DFT-r2SCAN gives Hf4InN (space group P2/m) a second-order elastic constant C46 of 13.2 GPa.

DFT-r2SCAN gives Y₅Zr₄ (space group I4/mmm) a second-order elastic constant C11 of 89.3 GPa, a second-order elastic constant C12 of 23.2 GPa, a second-order elastic constant C13 of 44.7 GPa, a second-order elastic constant C33 of 70.9 GPa, a second-order elastic constant C44 of 40.6 GPa and a second-order elastic constant C66 of 8.2 GPa.

r2SCAN+rVV10 gives VP₂S₆ (space group P1) a second-order elastic constant C45 of -0.2 GPa, a second-order elastic constant C46 of -2.7 GPa and a second-order elastic constant C56 of -0.1 GPa.

r2SCAN+rVV10 gives Ni₂VTe₂Se (space group P2₁/m) a second-order elastic constant C11 of 33.9 GPa, a second-order elastic constant C12 of 22.2 GPa, a second-order elastic constant C13 of 18.5 GPa, a second-order elastic constant C22 of 80.5 GPa, a second-order elastic constant C23 of 29.0 GPa and a second-order elastic constant C33 of 81.9 GPa.

DFT-r2SCAN predicts that CoZn₈ (space group I4/mmm) has a second-order elastic constant C11 of 140 GPa, a second-order elastic constant C12 of 65.9 GPa, a second-order elastic constant C13 of 102 GPa, a second-order elastic constant C33 of 116 GPa, a second-order elastic constant C44 of 61.6 GPa and a second-order elastic constant C66 of 45.9 GPa.

r2SCAN+rVV10 gives C₁₆H₁₀O₂S (space group P1̄) a second-order elastic constant C24 of -1.3 GPa, a second-order elastic constant C25 of 1.1 GPa, a second-order elastic constant C26 of 5.9 GPa, a second-order elastic constant C34 of 2.0 GPa, a second-order elastic constant C35 of -2.0 GPa and a second-order elastic constant C36 of -1.2 GPa.

DFT-r2SCAN predicts that CuAl (space group P4/nmm) (remark: elastically unstable) has a second-order elastic constant C11 of 123 GPa, a second-order elastic constant C12 of 134 GPa, a second-order elastic constant C13 of 95.3 GPa, a second-order elastic constant C33 of 242 GPa, a second-order elastic constant C44 of 99.5 GPa and a second-order elastic constant C66 of 78.6 GPa.

r2SCAN and HSE06 predicts that MgP3O9 (space group Cc) has a second-order elastic constant C11 of 89.4 GPa, a second-order elastic constant C12 of 20.9 GPa, a second-order elastic constant C13 of 13.8 GPa, a second-order elastic constant C22 of 86.0 GPa, a second-order elastic constant C23 of 29.1 GPa and a second-order elastic constant C33 of 63.1 GPa.

DFT-r2SCAN gives Y₂AlSiC (space group P2₁/m) a second-order elastic constant C46 of 7.9 GPa.

DFT-r2SCAN gives NiIr₅ (space group Amm2) a second-order elastic constant C44 of 182 GPa, a second-order elastic constant C55 of 80.4 GPa and a second-order elastic constant C66 of 103 GPa.

r2SCAN+rVV10 predicts that AgAuTe (space group C2/m) has a second-order elastic constant C11 of 68.6 GPa, a second-order elastic constant C12 of 27.2 GPa, a second-order elastic constant C13 of 35.0 GPa, a second-order elastic constant C22 of 46.7 GPa, a second-order elastic constant C23 of 47.9 GPa and a second-order elastic constant C33 of 89.0 GPa.

DFT-r2SCAN gives Ag2MgGeS4 (space group Pmn21) a second-order elastic constant C44 of 13.8 GPa, a second-order elastic constant C55 of 15.0 GPa and a second-order elastic constant C66 of 13.3 GPa.

DFT-r2SCAN gives Ti₃WAl (space group C2/m) a second-order elastic constant C46 of 6.9 GPa.

DFT-r2SCAN predicts that Ca₂NiIrSn₄ (space group Amm2) has a second-order elastic constant C44 of 37.2 GPa, a second-order elastic constant C55 of 36.6 GPa and a second-order elastic constant C66 of 66.3 GPa.

DFT-r2SCAN predicts that La₅Au₄Ga (space group P4/mmm) has a second-order elastic constant C11 of 93.8 GPa, a second-order elastic constant C12 of 53.3 GPa, a second-order elastic constant C13 of 56.3 GPa, a second-order elastic constant C33 of 91.8 GPa, a second-order elastic constant C44 of 21.2 GPa and a second-order elastic constant C66 of 24.7 GPa.

r2SCAN+rVV10 predicts that C10H8BrN3O2 (space group P-1) has a second-order elastic constant C24 of -0.7 GPa, a second-order elastic constant C25 of -0.4 GPa, a second-order elastic constant C26 of -1.3 GPa, a second-order elastic constant C34 of 0.1 GPa, a second-order elastic constant C35 of -2.0 GPa and a second-order elastic constant C36 of -1.3 GPa.